Simulation summary

Within strained cells' stresses (r²SCAN), VCs₂SbO₆ [Pnma] (temperature: 900, bands: hse06, carriers: electrons, doping: 19) is found to have a longitudinal modulus M passed to AMSET of 60 GPa.
Within strained cells' stresses (r²SCAN), perovskite ZrLaO₂N is found to have a longitudinal modulus M passed to AMSET of 307 GPa.